{"compound": "CrB-type ZrAl", "space_group": "Cmcm, #63", "method": "r²SCAN", "superconducting gap parameter Δ [meV]": 0.089, "London length λ_L [nm]": 53, "coherence length [nm]": 830, "Sommerfeld constant γ including the electron-phonon factor (1 + λ) [mJ/(K² mol of formula units)]": 4.0, "DOS at E_F summed over both spin channels [per eV per atom]": 0.59, "ħω_p [eV]": 4.5}
{"compound": "C15 SrAl2", "method": "r²SCAN", "superconducting gap parameter Δ [meV]": 0.11, "London length λ_L [nm]": 44, "coherence length [nm]": 1000, "Sommerfeld constant γ including the electron-phonon factor (1 + λ) [mJ/(K² mol of formula units)]": 4.5, "DOS at E_F summed over both spin channels [per eV per atom]": 0.45, "ħω_p [eV]": 5.3}
{"compound": "LaPdAu4", "space_group": "P-6m2, #187", "method": "PBEsol + SOC", "superconducting gap parameter Δ [meV]": 0.018, "London length λ_L [nm]": 59, "coherence length [nm]": 4600, "Sommerfeld constant γ including the electron-phonon factor (1 + λ) [mJ/(K² mol of formula units)]": 8.4, "DOS at E_F summed over both spin channels [per eV per atom]": 0.42, "ħω_p [eV]": 4.0}